Calculated properties

Crystal  Space group  Method  Unit cell volume (Z = 1) [Å³]
SrSnTi2O6  P4mm  r²SCAN  123.7